First-principles data

Crystal  Symmetry  Functional  Theoretical band gap [eV]
BaGeTeO$_{6}$  P312, No. 149  hybrid DFT (HSE06)  5.03
NaNbSi$_{2}$O$_{7}$·3H$_{2}$O  P1, No. 1  hybrid DFT (HSE06)  5.42